First-principles data

We ran DFT (r2SCAN) on Li$_{2}$O$_{4}$S (Cmcm) and found that its volume of the conventional unit cell is 271.9 Å³ and its number of formula units Z is 4. When BeCd$_{4}$S$_{6}$Zn (Cm) is calculated with PET-OMAD-S+D3(BJ) (machine-learned potential), the volume of the conventional unit cell is 503.1 Å³ and the number of atoms in the cell is 24. When Pt2CoNiSi4 (Pm) is calculated with DFT (PBE), the volume of the conventional unit cell is 109.7 Å³ and the number of formula units Z is 1. We ran DFT (r2SCAN) on Ga$_{4}$Ir$_{5}$Ru (P4/mmm) and found that its volume of the conventional unit cell is 139.1 Å³, its number of atoms in the cell is 10 and its volume per atom is 13.91 Å³.